Computed values

With DFT-r2SCAN, we obtain for Bi2Ge3O9 (space group P63/m, no. 176) a calculated band gap of 3.71 eV.